First-principles data

| Formula | Symmetry | Theory | Result |
|---|---|---|---|
| NaNbTe₂ | P6₃/mmc | r2SCAN+rVV10 | cell volume (Z = 2) 200.4 Å³ |
| C2H5Cu2N5O5S | P21/c | r2SCAN+rVV10 | cell volume (Z = 4) 751.2 Å³ |